{"compound": "CuLaO₂", "space_group": "Pmma", "method": "vdW-DF2", "lowest q = 0 optical phonon frequency ν_opt (minus sign if imaginary) [cm-1]": -118.5}
{"compound": "ZrTe (zirconium monotelluride)", "space_group": "P4/nmm", "method": "DFT (r2SCAN)", "lowest q = 0 optical phonon frequency ν_opt (minus sign if imaginary) [cm-1]": 53.41}
{"compound": "BaGeP", "space_group": "P-6m2", "method": "DFT (PBEsol)", "lowest q = 0 optical phonon frequency ν_opt (minus sign if imaginary) [cm-1]": 103.5}
{"compound": "Al₆Ir₂CoTi₃", "space_group": "Cmmm", "method": "hybrid DFT (HSE06)", "lowest q = 0 optical phonon frequency ν_opt (minus sign if imaginary) [cm-1]": 105.8}
{"compound": "CdZnSSe", "space_group": "P-6m2", "method": "PET-MAD-S 1.6 (machine-learned potential)", "lowest q = 0 optical phonon frequency ν_opt (minus sign if imaginary) [cm-1]": 16.51}
{"compound": "BiAg₃S₂Te₂", "space_group": "C2", "method": "PET-OMat-S (machine-learned potential)", "lowest q = 0 optical phonon frequency ν_opt (minus sign if imaginary) [cm-1]": 24.48}
{"compound": "SnW₃", "space_group": "Pm3̄n", "method": "PET-OMat-S (machine-learned potential)", "lowest q = 0 optical phonon frequency ν_opt (minus sign if imaginary) [cm-1]": 72.94}
{"compound": "TiTa₂Si₂C₅", "space_group": "P3m1", "system": "-3% equibiaxial strain in (112̄0)", "method": "DFT (r2SCAN)", "lowest q = 0 optical phonon frequency ν_opt (minus sign if imaginary) [cm-1]": 56.35}